{"compound": "Sc2Cr2C3", "space_group": "C2/m", "method": "r2SCAN + SOC", "Cr orbital moment for magnetization along the b axis [μB]": -0.008}
{"compound": "CaPbCrCl6", "space_group": "Cc", "method": "r2SCAN+U+rVV10", "V/N [Å³ per atom]": 26.9}
{"compound": "CaLa2S2F4", "space_group": "I4/mmm", "system": "at 600 K", "method": "r2SCAN", "50% quantile of the κL-weighted phonon frequency distribution for a 100 nm grain size [1/cm]": 77, "90% quantile of the κL-weighted phonon frequency distribution for a 100 nm grain size [1/cm]": 209}
{"compound": "AgGa3Al12", "space_group": "P4/mmm", "method": "r2SCAN", "N_4d(EF) of Ag in states/(eV·Ag atom)": 0.067, "N_4s(EF) of Ga in states/(eV·Ga atom)": 0.087, "N_4p(EF) of Ga in states/(eV·Ga atom)": 0.29, "N_3p(EF) of Al in states/(eV·Al atom)": 0.26}
{"compound": "SrIn2Se2S2", "space_group": "Cccm", "method": "HSE06", "computed smallest direct band-gap energy Eg,dir [eV]": 2.99, "bandgap calculated with spin–orbit coupling (SOC) [eV]": 2.91}
{"compound": "Y2Pt4InAl", "space_group": "P-3m1", "method": "r2SCAN", "remark": "metallic, and in good metals electrons carry most of the heat", "B/G": 3.17, "longitudinal wave velocity [km/s]": 4.07, "transverse sound velocity [km/s]": 1.92, "mean sound speed [km/s]": 2.16, "ΘD [K]": 239, "amorphous limit of the lattice thermal conductivity [W m-1 K-1]": 0.61}
{"compound": "KCoNp2S4", "space_group": "Cmcm", "method": "r2SCAN", "n(K 3p) per atom summed over filled states": 6.0, "VBM-referenced center of mass of the occupied K 3p partial DOS [eV]": -14.51, "n(Co 3d) per atom summed over filled states": 7.7, "VBM-referenced center of mass of the occupied Co 3d partial DOS [eV]": -2.02, "n(Np 6d) per atom summed over filled states": 2.0, "n(Np 5f) per atom summed over filled states": 4.2}
{"compound": "Pd7SnBi2As2", "space_group": "I4/mmm", "method": "r2SCAN", "electronic density of states N(EF) with SO coupling [per eV per atom]": 0.27}
{"compound": "Li2AgF6", "space_group": "C2/m", "method": "HSE06", "computed bandgap energy [eV]": 1.93}
{"compound": "Ti8PdSn2", "space_group": "C2/m", "method": "r2SCAN", "n(Sn 5p) per atom summed over filled states": 3.3, "barycentre of the filled part of the Sn 5p band referenced to the Fermi energy [eV]": -3.13}
{"compound": "PtGaTaO6", "space_group": "P4_2nm", "system": "at 300 K", "method": "r2SCAN", "50% quantile of the κL-weighted phonon frequency distribution for a 100 nm grain size [1/cm]": 94, "90% quantile of the κL-weighted phonon frequency distribution for a 100 nm grain size [1/cm]": 232}
{"compound": "Hf5Cd", "space_group": "P4/mmm", "system": "+2% uniaxial strain along [100], other dimensions held", "method": "r2SCAN", "lowest Γ-point phonon frequency excluding acoustic modes (imaginary reported as negative) [1/cm]": 53.76}